When CoIn₂Te₄ (I4̄2m) is calculated with r2SCAN+rVV10 shifted to the HSE06 gap, the calculated absorption onset relative to the band gap is 0.29 eV, the direct absorption edge (α = 10 μm⁻¹) is 2.03 eV, the coefficient of direct absorption for 589 nm light is 17 per μm and the ideal solar conversion efficiency of a 0.5 micron thick PV cell without phonon-assisted absorption is 22.3 %.
When V₂O₃ (P1̄) is calculated with r2SCAN+U shifted to the HSE06 gap, the calculated absorption onset relative to the band gap is 0.06 eV, the direct absorption edge (α = 10 μm⁻¹) is 2.82 eV, the coefficient of direct absorption for 589 nm light is 0.00 per μm and the ideal solar conversion efficiency of a 0.5 micron thick PV cell without phonon-assisted absorption is 8.9 %.
We ran r2SCAN+rVV10 shifted to the HSE06 gap on RbKNaBi (P6₃mc) and found that its calculated absorption onset relative to the band gap is 0.22 eV, its direct absorption edge (α = 10 μm⁻¹) is 1.81 eV, its coefficient of direct absorption for 589 nm light is 38 per μm and its ideal solar conversion efficiency of a 0.5 micron thick PV cell without phonon-assisted absorption is 8.4 %.
We ran r2SCAN+rVV10 shifted to the HSE06 gap on SbSCl (Pnma) and found that its calculated absorption onset relative to the band gap is 0.41 eV, its direct absorption edge (α = 10 μm⁻¹) is 3.34 eV, its coefficient of direct absorption for 589 nm light is 0.00 per μm and its ideal solar conversion efficiency of a 0.5 micron thick PV cell without phonon-assisted absorption is 7.5 %.
When C₁₀H₈FeN₄O₂ (P1̄) is calculated with r2SCAN+rVV10 shifted to the HSE06 gap, the calculated absorption onset relative to the band gap is 0.05 eV, the direct absorption edge (α = 10 μm⁻¹) is 3.29 eV, the coefficient of direct absorption for 589 nm light is 0.00 per μm and the ideal solar conversion efficiency of a 0.5 micron thick PV cell without phonon-assisted absorption is 7.9 %.
We ran r2SCAN+U shifted to the HSE06 gap on HfWO₄ (Cmmm) and found that its calculated absorption onset relative to the band gap is 0.48 eV, its direct absorption edge (α = 10 μm⁻¹) is 3.87 eV, its coefficient of direct absorption for 589 nm light is 0.11 per μm and its ideal solar conversion efficiency of a 0.5 micron thick PV cell without phonon-assisted absorption is 15.3 %.
When C₂₂H₁₀N₈PtS₈ (P1̄) is calculated with r2SCAN+rVV10 shifted to the HSE06 gap, the calculated absorption onset relative to the band gap is 0.01 eV, the direct absorption edge (α = 10 μm⁻¹) is 0.89 eV and the ideal solar conversion efficiency of a 0.5 micron thick PV cell without phonon-assisted absorption is 14.6 %.
When MgSn5Te6 (C2/m) is calculated with r2SCAN shifted to the HSE06 gap + spin-orbit coupling, the calculated absorption onset relative to the band gap is 0.01 eV, the direct absorption edge (α = 10 μm⁻¹) is 0.84 eV, the coefficient of direct absorption for 589 nm light is 100 per μm and the ideal solar conversion efficiency of a 0.5 micron thick PV cell without phonon-assisted absorption is 6.0 %.
We ran r2SCAN shifted to the HSE06 gap on AgScSe2 (P-421m) and found that its calculated absorption onset relative to the band gap is 0.68 eV, its direct absorption edge (α = 10 μm⁻¹) is 2.45 eV, its coefficient of direct absorption for 589 nm light is 1.7 per μm and its ideal solar conversion efficiency of a 0.5 micron thick PV cell without phonon-assisted absorption is 14.6 %.
We ran r2SCAN+rVV10 shifted to the HSE06 gap on Na₂TcI₆ (R3̄) and found that its calculated absorption onset relative to the band gap is 0.11 eV, its direct absorption edge (α = 10 μm⁻¹) is 2.17 eV, its coefficient of direct absorption for 589 nm light is 3.8 per μm and its ideal solar conversion efficiency of a 0.5 micron thick PV cell without phonon-assisted absorption is 22.6 %.
When C₁₁H₁₀AuCl₄N (P1̄) is calculated with r2SCAN+rVV10 shifted to the HSE06 gap, the calculated absorption onset relative to the band gap is 0.86 eV, the direct absorption edge (α = 10 μm⁻¹) is 3.29 eV, the coefficient of direct absorption for 589 nm light is 0.23 per μm and the ideal solar conversion efficiency of a 0.5 micron thick PV cell without phonon-assisted absorption is 11.0 %.
When PmSmTb₂N₄ (P2/m) is calculated with r2SCAN shifted to the HSE06 gap (remark: 4f levels left out), the calculated absorption onset relative to the band gap is 0.18 eV, the direct absorption edge (α = 10 μm⁻¹) is 0.99 eV, the coefficient of direct absorption for 589 nm light is 23 per μm and the ideal solar conversion efficiency of a 0.5 micron thick PV cell without phonon-assisted absorption is 19.8 %.
When Tl₅Se₂Br (I4/mcm) is calculated with r2SCAN shifted to the HSE06 gap + spin-orbit coupling, the calculated absorption onset relative to the band gap is 0.49 eV, the direct absorption edge (α = 10 μm⁻¹) is 1.65 eV, the coefficient of direct absorption for 589 nm light is 27 per μm and the ideal solar conversion efficiency of a 0.5 micron thick PV cell without phonon-assisted absorption is 6.6 %.
When Ca6AsP2Br3 (C2/m) is calculated with r2SCAN+rVV10 shifted to the HSE06 gap, the calculated absorption onset relative to the band gap is 0.29 eV, the direct absorption edge (α = 10 μm⁻¹) is 2.82 eV, the coefficient of direct absorption for 589 nm light is 0.00 per μm and the ideal solar conversion efficiency of a 0.5 micron thick PV cell without phonon-assisted absorption is 10.1 %.
When PuNbO₆ (R3̄) is calculated with r2SCAN shifted to the HSE06 gap, the calculated absorption onset relative to the band gap is 0.16 eV, the direct absorption edge (α = 10 μm⁻¹) is 2.64 eV, the coefficient of direct absorption for 589 nm light is 0.00 per μm and the ideal solar conversion efficiency of a 0.5 micron thick PV cell without phonon-assisted absorption is 12.7 %.
When Mn3O2F4 (C2/m) is calculated with r2SCAN+U shifted to the HSE06 gap, the calculated absorption onset relative to the band gap is 0.03 eV, the direct absorption edge (α = 10 μm⁻¹) is 2.54 eV, the coefficient of direct absorption for 589 nm light is 0.00 per μm and the ideal solar conversion efficiency of a 0.5 micron thick PV cell without phonon-assisted absorption is 17.6 %.
When Sr₃MgGeN₄ (Pnna) is calculated with r2SCAN shifted to the HSE06 gap, the calculated absorption onset relative to the band gap is 0.41 eV, the direct absorption edge (α = 10 μm⁻¹) is 3.85 eV, the coefficient of direct absorption for 589 nm light is 0.00 per μm and the ideal solar conversion efficiency of a 0.5 micron thick PV cell without phonon-assisted absorption is 4.1 %.
When TiOCl (Pmmn) is calculated with r2SCAN+U+rVV10 shifted to the HSE06 gap, the calculated absorption onset relative to the band gap is 0.71 eV, the direct absorption edge (α = 10 μm⁻¹) is 4.73 eV, the coefficient of direct absorption for 589 nm light is 0.00 per μm and the ideal solar conversion efficiency of a 0.5 micron thick PV cell without phonon-assisted absorption is 4.1 %.
When Na₂NpN₃ (C2/m) is calculated with r2SCAN shifted to the HSE06 gap + spin-orbit coupling, the calculated absorption onset relative to the band gap is 0.07 eV, the direct absorption edge (α = 10 μm⁻¹) is 1.92 eV, the coefficient of direct absorption for 589 nm light is 14 per μm and the ideal solar conversion efficiency of a 0.5 micron thick PV cell without phonon-assisted absorption is 25.3 %.
We ran r2SCAN+rVV10 shifted to the HSE06 gap on K₃Fe₂Se₄ (Pnma) and found that its calculated absorption onset relative to the band gap is 0.11 eV, its direct absorption edge (α = 10 μm⁻¹) is 2.71 eV, its coefficient of direct absorption for 589 nm light is 0.00 per μm and its ideal solar conversion efficiency of a 0.5 micron thick PV cell without phonon-assisted absorption is 11.6 %.
When FeAsSe (P21/c) is calculated with r2SCAN shifted to the HSE06 gap, the calculated absorption onset relative to the band gap is 0.18 eV, the direct absorption edge (α = 10 μm⁻¹) is 1.50 eV, the coefficient of direct absorption for 589 nm light is 23 per μm and the ideal solar conversion efficiency of a 0.5 micron thick PV cell without phonon-assisted absorption is 27.5 %.
When YbBr2 (Pnnm) is calculated with r2SCAN shifted to the HSE06 gap + spin-orbit coupling, the calculated absorption onset relative to the band gap is 0.03 eV, the direct absorption edge (α = 10 μm⁻¹) is 3.14 eV, the coefficient of direct absorption for 589 nm light is 0.00 per μm and the ideal solar conversion efficiency of a 0.5 micron thick PV cell without phonon-assisted absorption is 9.5 %.
We ran r2SCAN+rVV10 shifted to the HSE06 gap on FrAgPaSe3 (Cmcm) and found that its calculated absorption onset relative to the band gap is 0.10 eV, its direct absorption edge (α = 10 μm⁻¹) is 4.31 eV, its coefficient of direct absorption for 589 nm light is 0.00 per μm and its ideal solar conversion efficiency of a 0.5 micron thick PV cell without phonon-assisted absorption is 7.0 %.
When SrCaCu₂H₆ (C2/c) is calculated with r2SCAN shifted to the HSE06 gap, the calculated absorption onset relative to the band gap is 0.21 eV, the direct absorption edge (α = 10 μm⁻¹) is 3.15 eV, the coefficient of direct absorption for 589 nm light is 0.00 per μm and the ideal solar conversion efficiency of a 0.5 micron thick PV cell without phonon-assisted absorption is 14.5 %.